{"compound": "Au₄Pd₄Zr (110) surface", "space_group": "I4/mmm", "method": "DFT-r2SCAN", "remark": "on (110), S next to Pd, H to Au and Pd", "E_ads(dissociated H₂S, adjacent fragments, r2SCAN) [eV]": -0.78}